monoclinic AgAsO2 (space group C2, #5); r2SCAN; largest longitudinal piezoelectric stress constant: 0.70 C/m2; maximum longitudinal piezoelectric strain coefficient: 12.4 pC/N; highest shear-mode piezoelectric charge coefficient: 14.6 pC/N; absolute value of the hydrostatic piezoelectric modulus dh: 6.5 pC/N; longitudinal piezoelectric g constant maximised over direction: 118 mV m/N; max. coupling kt²: 6.5 %